DFT results

| Compound | Space group | System | Method | Result | expt. |
|---|---|---|---|---|---|
| HgIn8 | I4/mmm | - | r2SCAN | calculated band gap 0.0 eV | - |
| Sc2CrAuC | P4/mmm | - | r2SCAN | Fermi-level DOS projected onto Sc 3d orbitals (per eV per Sc atom) 0.40; Fermi-level DOS projected onto Cr 3d orbitals (per eV per Cr atom) 0.46; Fermi-level DOS projected onto Au 5d orbitals (per eV per Au atom) 0.091; Fermi-level DOS projected onto C 2p orbitals (per eV per C atom) 0.11 | - |
| Bi2GeTe4 | R-3m | - | r2SCAN+D4 | exfoliation energy 15.4 meV/Å² | - |
| CaLaFe2O6 | Pmn21 | Y substituting for La, 1 in 4 | r2SCAN | N(E) within ~0.4 eV of EF 0.218 states/eV per atom; spin polarisation in the vicinity of the Fermi level 6.03 %; net spin magnetic moment per cell 35.31 Bohr magnetons; largest single-site spin moment (m_max) 3.674 Bohr magnetons | - |
| Rb2AlF5 | P4/mmm | - | r2SCAN | enthalpy of formation -3.5 eV atom⁻¹ | - |
| HfTi2N4 | Cmcm | S at an interstitial site (S(i)) | r2SCAN | relaxation volume Ω_rel of an interstitial sulfur atom 17.8 Å³; M_tot(host cell + one S atom) − M_tot(host cell) 0.00 Bohr magnetons | - |
| F-43m GaAs(110) on R-3m AgInO2(01-12) | - | - | r2SCAN+rVV10 with HSE06 band edges | valence band offset of the film with respect to the substrate 1.60 eV; conduction band offset of the film with respect to the substrate 1.29 eV | - |
| Ti2GeO5 | Pbca | - | r2SCAN+U | calculated band gap 1.8 eV | - |
| Mg3Ag2Zn4 | C2/m | - | r2SCAN | nearest-neighbour Zn–Zn distance 2.49 angstrom; nearest-neighbour bond length d(Ag–Zn) 2.63 angstrom; nearest-neighbour bond length d(Mg–Zn) 2.75 angstrom; nearest-neighbour bond length d(Mg–Ag) 2.84 angstrom | - |
| MnAlCrO4 | Imma | - | r2SCAN+U | average electron effective mass 1.10 m_e | - |
| KGaSb4 | Pnma | - | HSE06 | calculated minimum direct energy gap 0.77 eV; bandgap calculated with spin–orbit coupling (SOC) 0.68 eV | - |
| BaZnIn3 | I-4m2 | - | r2SCAN | main component Vzz of the EFG tensor at Ba 3.38 ×10²¹ V/m²; EFG asymmetry parameter η at the Ba site 0.00; absolute value of the nuclear quadrupole coupling constant of barium 19.3 MHz; Ba NQR frequency ν_NQR (highest line) 9.64 MHz; main component Vzz of the EFG tensor at Zn -3.59 ×10²¹ V/m²; EFG asymmetry parameter η at the Zn site 0.00 | - |
| BaCuMnS3 | Cmcm | - | r2SCAN + spin-orbit coupling | magnetocrystalline anisotropy energy per unit volume 0.12 MJ/m³; magneto-crystalline anisotropy energy E_MCA 0.092 meV per magnetic atom; anisotropy field Ba 0.79 T; hardness parameter κ 1.02; theoretical (BH)_max 28 kJ/m³; magnetization due to electron spin 0.38 T | - |
| NaEuP3O9 | P-1 | - | r2SCAN | E(VB) − E(VB−1) in the spin channel of the valence-band maximum 0.01 eV | - |
| Ba2CuZr3F20 | P1 | - | r2SCAN | shear modulus 18 GPa; E 48 GPa | - |
| K2ZrSi2O7 | P2_1/c | - | r2SCAN shifted to the HSE06 gap | long-wavelength refractive index 1.67; high-frequency relative permittivity 2.80; index of refraction n for 589 nm light 1.69; Δn(λ → ∞) 0.033; Δn(589 nm) 0.035; Abbe number Vd 54 | refractive index = 1.715 (khibinskite, at 589 nm, greatest principal value) |
| HfZrTiS6 | P3m1 | -0.75% uniaxial strain along [11-20] | r2SCAN+D3(BJ) | lowest ω_opt(Γ) (< 0 if imaginary) 23.17 cm-1 | - |
| CaBi2O6 | P-31m | - | DSH | calculated minimum direct band gap 4.288 eV | - |
| Ag2SnTeSe2 | Cmc21 | Sb on Sn's site | DD-RSH-CAM | charge-state transition level (+/0) referenced to the VBM 0.57 eV; charge-state transition level (+/0) under the CBM 0.42 eV; charge-state transition level (0/-) referenced to the VBM 0.61 eV; charge-state transition level (0/-) under the CBM 0.38 eV | - |
| YMnCoC2 | I-4m2 | - | r2SCAN | mean Mn spin magnetic moment including the spin polarization it induces 0.96 Bohr magnetons; mean Co spin magnetic moment including the spin polarization it induces 0.21 Bohr magnetons | - |
| CsLiIrCl6 | P312 | - | MACE-MPA-0 (machine-learned potential) | shear modulus (VRH average) 5.62 GPa; E_VRH 14.88 GPa; C11 22.88 GPa; C12 11.77 GPa; C13 9.36 GPa; C33 20.31 GPa | - |